Calculated properties

- orthorhombic technetium germanide Tc9Ge (space group Amm2): DFT-r2SCAN volume of the unit cell (Z = 2) 283.4 Å³
- cubic BaPbO3 (space group Pm-3m): HISS volume of the unit cell 76.02 Å³, number of atoms in the cell 5
- cubic LaB6 (lanthanum hexaboride) (space group Pm-3m): AM05 volume of the unit cell (7 atoms) 70.44 Å³
- Cd3HgS4 (space group Pm): Stillinger-Weber (force field) volume of the unit cell 199.3 Å³, number of formula units Z 1
- rock-salt HfN (space group Fm-3m): DFT-PBE volume of the unit cell (8 atoms) 94.06 Å³, volume per atom 11.76 Å³
- orthorhombic copper cadmium hafnium sulfide Cu2CdHfS4 (space group Fmm2): DFT-HSE06 volume of the unit cell (Z = 4) 687.1 Å³
- monoclinic CaFe2O4 (calcium ferrite) (space group P21/m): r2SCAN+U+rVV10 volume of the unit cell (Z = 2) 169.5 Å³, volume per atom 12.11 Å³
- tetragonal strontium zirconium lead oxide Sr2ZrPbO6 (space group P4/mmm): AM05 volume of the unit cell (Z = 1) 148.3 Å³
- MoSn2 (space group P6222): r2SCAN+rVV10 volume of the unit cell (18 atoms) 370.8 Å³
- cubic Be-Co compound BeCo (space group Pm-3m): DFT-PBEsol volume of the unit cell (Z = 1) 16.88 Å³
- W3Ge2Si4 (space group Fmm2): PET-OMat-S (machine-learned potential) volume of the unit cell 512.4 Å³, number of formula units Z 4, volume per atom 14.23 Å³
- orthorhombic HfO2 (hafnium oxide) (space group Pbcn): DFT-r2SCAN volume of the unit cell 147.0 Å³, number of atoms in the cell 12